1. monoclinic Sr2PdGaN in P21/m, No. 11: DFT (r2SCAN) reflectance (450 nm) 30 %, reflectance (550 nm) 30 %, reflectance (633 nm) 42 %, reflectance (650 nm) 42 %
2. rhombohedral Sc4PdInAl2 in R-3m, No. 166: DFT (r2SCAN) reflectance (450 nm) 42 %, reflectance (550 nm) 50 %, reflectance (633 nm) 50 %, reflectance (650 nm) 50 %
3. simple cubic Bi in Pm-3m: r2SCAN+rVV10 reflectance (450 nm) 98 %, reflectance (550 nm) 98 %, reflectance (633 nm) 98 %, reflectance (650 nm) 98 %
4. Sc2ZnAl2 in P4/mbm: DFT (r2SCAN) reflectance (450 nm) 57 %, reflectance (550 nm) 54 %, reflectance (633 nm) 55 %, reflectance (650 nm) 55 %
5. cubic ZrNiBi in F-43m, No. 216: DFT (r2SCAN) reflectance (450 nm) 47 %, reflectance (550 nm) 47 %, reflectance (633 nm) 42 %, reflectance (650 nm) 41 %
6. InGa3Sn2 in Cmcm: DFT (r2SCAN) reflectance (450 nm) 81 %, reflectance (550 nm) 80 %, reflectance (633 nm) 79 %, reflectance (650 nm) 80 %
7. orthorhombic Ca6MgZn5 in Cmmm, No. 65: DFT (r2SCAN) reflectance (450 nm) 59 %, reflectance (550 nm) 55 %, reflectance (633 nm) 50 %, reflectance (650 nm) 49 %
8. tetragonal MgIn2Ga9 in P4/mmm, No. 123: DFT (r2SCAN) reflectance (450 nm) 89 %, reflectance (550 nm) 88 %, reflectance (633 nm) 87 %, reflectance (650 nm) 87 %
9. rhombohedral Hf2VIr3 in R-3m, No. 166: DFT (r2SCAN) reflectance (450 nm) 60 %, reflectance (550 nm) 58 %, reflectance (633 nm) 58 %, reflectance (650 nm) 59 %
10. tetragonal ScTi2ZnC in P4/mmm, No. 123: DFT (r2SCAN) reflectance (450 nm) 51 %, reflectance (550 nm) 50 %, reflectance (633 nm) 48 %, reflectance (650 nm) 48 %
11. monoclinic AgAu8Ge2 in C2/m, No. 12: DFT (r2SCAN) reflectance (450 nm) 60 %, reflectance (550 nm) 68 %, reflectance (633 nm) 73 %, reflectance (650 nm) 74 %
12. Ca2CuZn in Amm2: DFT (r2SCAN) reflectance (450 nm) 63 %, reflectance (550 nm) 67 %, reflectance (633 nm) 68 %, reflectance (650 nm) 69 %